{"formula": "PrCo2As2", "sg": "I4/mmm", "case": "compare: mixture", "xc": "DFT (PBEsol)", "remark": "4f levels left out", "PBEsol equilibrium volume [Å³/atom]": 16.22, "E_form at the PBEsol level [eV per atom]": -0.770}